First-principles data

MACE-MPA-0 (machine-learned potential) run on Sr2GaNbO6 (space group I4/m) finished: cell volume V = 254.9 Å³, number of atoms in the cell = 20
r²SCAN+rVV10 run on hexagonal LiBaP (space group P6̄m2, no. 187) finished: unit-cell volume (3 atoms) = 75.30 Å³, volume per atom = 25.10 Å³
HSE06 run on monoclinic LiSnBr₃ (space group P2₁/m, no. 11) finished: unit-cell volume (10 atoms) = 333.0 Å³, volume per atom = 33.30 Å³
AM05 run on tetragonal TiNb₅Al₂ (space group P4̄m2, no. 115) finished: unit-cell volume (Z = 1) = 136.0 Å³
PBEsol run on rhombohedral CoNi₂Pd₂ (space group R3m, no. 160) finished: cell volume V (hexagonal axes) = 184.5 Å³, number of atoms in the cell = 15, volume per atom = 12.30 Å³
HSE06 run on tetragonal Ga₂SiSe (space group I4̄2d, no. 122) finished: cell volume V (16 atoms) = 370.4 Å³, volume per atom = 23.15 Å³
r²SCAN+rVV10 run on cubic FeNi₇ (space group Fm3̄m, no. 225) finished: volume of the conventional unit cell = 338.4 Å³, number of formula units Z = 4
PBEsol run on rhombohedral PuB₂C (space group R3̄m, no. 166) finished: cell volume V (hexagonal axes, Z = 9) = 391.7 Å³, volume per atom = 10.88 Å³
PET-OMat-S (machine-learned potential) run on Tl2MnCl6 (space group Fm-3m) finished: volume of the conventional unit cell = 989.5 Å³, number of formula units Z = 4
PBE run on orthorhombic BaSmCuSe₃ (space group Cmcm, no. 63) finished: volume of the conventional unit cell (24 atoms) = 647.8 Å³
Hartree-Fock run on cubic Ba₂AlNbO₆ (space group Fm3̄m, no. 225) finished: volume of the unit cell = 512.6 Å³, number of formula units Z = 4
MACE-MPA-0 (machine-learned potential) run on Ti5Ru4Al (space group P4/mmm) finished: unit cell volume = 148.6 Å³, number of formula units Z = 1, volume per atom = 14.86 Å³